## MgCu2GeTe3Se in #8
HSE results
unit-cell volume: 432.7 Å³
number of atoms in the cell: 16

## Ti4CN3 in #65
SevenNet-l3i5 (machine-learned potential) results
cell volume: 156.1 Å³
number of atoms in the cell: 16

## Cd3SeTe2 in P63mc
GGA-PBE results
cell volume: 408.8 Å³
number of formula units Z: 2

## MgLuNO in #123
SevenNet-l3i5 (machine-learned potential) results
volume of the conventional unit cell (4 atoms): 47.97 Å³
volume per atom: 11.99 Å³

## Hf2BTe in #194
r²SCAN results
volume of the unit cell: 149.6 Å³
number of formula units Z: 2

## NbNi6Ge6 in #191
r²SCAN results
conventional cell volume (13 atoms): 168.4 Å³
volume per atom: 12.95 Å³

## PbHgSSe in #10
r²SCAN results
unit-cell volume (8 atoms): 201.4 Å³
volume per atom: 25.17 Å³

## BePb4SSe4 in #87
PET-MAD-S 1.6 (machine-learned potential) results
unit cell volume (20 atoms): 525.9 Å³
volume per atom: 26.29 Å³

## Ga6AsP3Sb2 in #1
PBEsol+D3 results
cell volume: 277.1 Å³
number of formula units Z: 1

## Na2LiBiO4 in #13
r2SCAN+rVV10 results
unit cell volume (Z = 2): 190.7 Å³

## barium monogermanide in #63
GGA-PBE results
volume of the conventional unit cell: 268.2 Å³
number of formula units Z: 4
volume per atom: 33.52 Å³

## Co5SbO8 in #166
PBE+U results
unit cell volume (hexagonal axes, Z = 3): 472.1 Å³

## AlGe2Sb in I-42d
SevenNet-l3i5 (machine-learned potential) results
unit-cell volume: 432.3 Å³
number of atoms in the cell: 16

## Ba3LaAs3 in #161
HSEsol results
cell volume V (hexagonal axes, 42 atoms): 1365 Å³

## AuAs2P in #122
r2SCAN+rVV10 results
cell volume V: 356.6 Å³
number of atoms in the cell: 16
volume per atom: 22.29 Å³

## ordered Sn0.5Ge2.5V2 in #44
PET-OMat-S (machine-learned potential) results
volume of the unit cell: 355.9 Å³
number of atoms in the cell: 20

## AgTlTe2 in #122
PET-OMat-S (machine-learned potential) results
unit cell volume: 582.5 Å³
number of atoms in the cell: 16
volume per atom: 36.41 Å³

## Pb(AsF6)F3 in #2
optB86b-vdW results
volume of the unit cell: 303.6 Å³
number of formula units Z: 2

## ordered Sn0.25Ge0.625Si0.125 in #121
DFT-LDA results
unit cell volume (16 atoms): 385.4 Å³
volume per atom: 24.09 Å³

## ZrTaCo4 in F-43m
r²SCAN results
unit cell volume: 320.6 Å³
number of atoms in the cell: 24

## Al4N3P in #215
r²SCAN results
unit cell volume (Z = 1): 100.8 Å³

## LuTa3N4 in P63/mmc
r²SCAN results
volume of the conventional unit cell (16 atoms): 178.1 Å³

## Al4SnSiSe2 in #82
GGA-PBEsol results
unit cell volume: 398.9 Å³
number of formula units Z: 2

## K3Cr2P3S12 in P21/c
revPBE+D3 results
remark: it relaxed far from the starting structure
unit cell volume: 1934 Å³
number of formula units Z: 4